Co4Rh7Zn2Ga6Ge (P4/mmm) was studied in r²SCAN (remark: the magnetic order is undecided), where its largest site-resolved magnetic moment equals 1.89 μ_B, its net magnetization equals 0.31 T, its magnitude of the spin polarisation of the Fermi-level density of states equals 32 % and its magnetic energy difference ΔE = E_other − E_FM (lowest-energy other order) equals 0.0 meV per magnetic atom.

Within r2SCAN+rVV10, rock-salt chromium monoarsenide is found to have a largest site-resolved magnetic moment of 3.03 μ_B, a net magnetization of 1.05 T, a magnitude of the spin polarisation of the Fermi-level density of states of 77 % and a magnetic energy difference ΔE = E_other − E_FM (lowest-energy other order) of 13.3 meV per magnetic atom. Experiment gives CrAs (MnP type, Pnma) an ordered moment of 1.7 μB (for Cr). Experiment gives CrAs (zincblende, F-43m) a saturation magnetisation of 0.704 T.